First-principles data

Task: estimate the GGA-PBEsol result for GaInS2Se (Cm) (biaxial ε∥ = +1.5%, (001) plane).
Answer: lowest optical phonon frequency at Γ (imaginary shown as negative) 28.05 cm⁻¹

Task: estimate the r²SCAN result for Zn2MgO3 (P3m1) (+2.4% [11-20] uniaxial strain, lateral dimensions fixed).
Answer: lowest optical phonon frequency at Γ (imaginary shown as negative) 58.30 cm⁻¹, average electronic part of the relative permittivity 3.750 and directionally averaged long-wavelength refractive index 1.937